Crystal, Space group, Method, Result
1T-PtSe2, P-3m1, PBE+D3(BJ), unit cell volume (Z = 1) 59.23 Å³; volume per atom 19.74 Å³
Ga3NP2, P3m1, PET-OMat-S (machine-learned potential), unit cell volume (6 atoms) 106.5 Å³
KLaTi2O6, Pmm2, PET-MAD-S 1.6 (machine-learned potential), unit cell volume 119.1 Å³; number of formula units Z 1
BaTaO3, Pm-3m, PBEsol, unit cell volume 68.06 Å³; number of formula units Z 1
2H-ZnS, -, Stillinger-Weber (force field), volume of the conventional unit cell 78.99 Å³; number of formula units Z 2; volume per atom 19.75 Å³
Y2Zn3, Immm, r2SCAN, unit cell volume 210.5 Å³; number of formula units Z 2
C14H10N4, P-1, rVV10, volume of the conventional unit cell 264.2 Å³; number of atoms in the cell 28; volume per atom 9.434 Å³
Ta8Re, I4/mmm, SevenNet-l3i5 (machine-learned potential), volume of the conventional unit cell (18 atoms) 322.9 Å³; volume per atom 17.94 Å³
TaAl, R-3m, PBE, unit cell volume (hexagonal axes) 103.9 Å³; number of atoms in the cell 6; volume per atom 17.32 Å³
NbCu5, F-43m, LDA, cell volume (Z = 4) 289.3 Å³
δ-Pd2Al3, P-3m1, PBEsol, unit cell volume 78.90 Å³; number of formula units Z 1
RbHgBi, P4/nmm, r2SCAN, unit-cell volume 224.3 Å³; number of atoms in the cell 6; volume per atom 37.39 Å³